[r2SCAN, for the best-conducting or the mean polarisation] Rb3C6F2 (#166): lowest plasmon energy for the most conductive or the average polarisation = 2.40 eV
[r2SCAN, for the best-conducting or the mean polarisation] AlB2-type hafnium diboride (#191) (remark: above a zero of ε1 at 0.84 eV that is too damped to count): lowest plasmon energy for the most conductive or the average polarisation = 21.99 eV
[r2SCAN+rVV10, for the best-conducting or the mean polarisation] LaPd3Se4 (Pm-3n) (remark: above a zero of ε1 at 0.82 eV that is too damped to count): lowest plasmon energy for the most conductive or the average polarisation = 15.95 eV
[PBEsol, for the best-conducting or the mean polarisation] intermetallic Ba2Pd (#136), wavelength: 633, thickness: 10 (remark: above a zero of ε1 at 0.27 eV that is too damped to count): lowest plasmon energy for the most conductive or the average polarisation = 6.63 eV